Computed values

According to HSE06, CuGe₄ in P3₁21 has a volume of the unit cell of 270.2 Å³, a number of atoms in the cell of 15 and a volume per atom of 18.01 Å³.

At the PET-OMat-S (machine-learned potential) level, ordered Ga₀.₅Al₀.₅Sb in Pmm2 shows a volume of the unit cell (12 atoms) of 361.5 Å³.

At the r²SCAN level, BaBSe3 in P1 shows a volume of the unit cell of 294.7 Å³ and a number of formula units Z of 2.

At the SevenNet-0 (machine-learned potential) level, VTaC in P2₁/m shows a volume of the unit cell (6 atoms) of 76.90 Å³.

At the r²SCAN level, nickel disulfide in Pnnm shows a volume of the unit cell of 89.54 Å³ and a number of atoms in the cell of 6.

According to rev-vdW-DF2, MnNiSe₃S in Cm has a volume of the unit cell (12 atoms) of 217.9 Å³.

At the r²SCAN+D3(BJ) level, Hf₃Zr₂S₄Se₆ in Cm shows a volume of the unit cell (30 atoms) of 728.8 Å³.

At the r²SCAN level, Al3Co4Si4 in I-43m shows a volume of the unit cell (Z = 2) of 305.6 Å³.

According to MS0, molybdenum disilicide in Pnma has a volume of the unit cell (12 atoms) of 168.9 Å³.

According to HSE06+D3, zinc indium telluride in I-4 has a volume of the unit cell of 446.0 Å³ and a number of atoms in the cell of 14.

According to PBE, ScTa5Pt2 in P-4m2 has a volume of the unit cell (Z = 1) of 141.1 Å³.

According to vdW-DF-cx, ordered AlP₀.₂As₀.₈ in R3m has a volume of the unit cell (hexagonal axes, 30 atoms) of 686.5 Å³.

At the r²SCAN level, LiBiCu₂F₈ in I422 shows a volume of the unit cell of 293.0 Å³ and a number of atoms in the cell of 24.

At the r²SCAN level, GePBr in Pnnm shows a volume of the unit cell (12 atoms) of 327.8 Å³ and a volume per atom of 27.32 Å³.

At the RPBE level, macedonite (PTO) (remark: it relaxed far from the starting structure) shows a volume of the unit cell of 75.00 Å³ and a number of formula units Z of 1.

According to LDA, LiScCo₄Se₈ in F-43m has a volume of the unit cell of 1032 Å³, a number of atoms in the cell of 56 and a volume per atom of 18.43 Å³.

According to r²SCAN, Zr₂Mo₂C₃ in R-3m has a volume of the unit cell (hexagonal axes, Z = 3) of 267.8 Å³.

According to PBEsol, Ga₂Al₃B₃N₈ in Pm has a volume of the unit cell of 141.4 Å³ and a number of atoms in the cell of 16.

At the LDA level, TiRuIrAl in F-43m shows a volume of the unit cell (Z = 4) of 215.3 Å³ and a volume per atom of 13.46 Å³.

According to r²SCAN, ZnCrTe₂ in I-42d has a volume of the unit cell of 472.2 Å³, a number of atoms in the cell of 16 and a volume per atom of 29.51 Å³.

According to PET-OMat-S (machine-learned potential), CuAu-ordered InGaSb₂ has a volume of the unit cell of 132.9 Å³ and a number of formula units Z of 1.

At the PBEsol level, BeMg₃Te₄ in Cm shows a volume of the unit cell (Z = 2) of 483.3 Å³.

According to vdW-DF2, CeCu₂Si₂ in I4/mmm has a volume of the unit cell of 181.0 Å³ and a number of atoms in the cell of 10.

At the PBEsol level, Cs₅AgBr₄ in I4/mmm shows a volume of the unit cell (Z = 2) of 947.1 Å³.

At the MACE-MPA-0 (machine-learned potential) level, HfNbN₂ in Pbcm shows a volume of the unit cell (Z = 4) of 179.9 Å³.

At the PBE level, zinc(II) selenide shows a volume of the unit cell (8 atoms) of 188.3 Å³.

At the r²SCAN+U level, Mn5VO8 in P-1 shows a volume of the unit cell of 156.7 Å³ and a number of formula units Z of 1.

According to PBE, δ-molybdenum mononitride in P6₃mc has a volume of the unit cell of 161.7 Å³, a number of formula units Z of 8 and a volume per atom of 10.10 Å³.

According to r²SCAN, KCaBi in P-62m has a volume of the unit cell of 337.7 Å³, a number of formula units Z of 3 and a volume per atom of 37.52 Å³.

At the PET-OMat-S (machine-learned potential) level, InAuNiSn in P3m1 shows a volume of the unit cell (Z = 1) of 80.70 Å³.

According to SevenNet-0 (machine-learned potential), ZnRhCo2C in P4/mmm has a volume of the unit cell (5 atoms) of 56.29 Å³.

According to r²SCAN, ordered Sr₀.₇₅Ca₀.₂₅Se in Pm-3m has a volume of the unit cell (8 atoms) of 238.7 Å³ and a volume per atom of 29.84 Å³.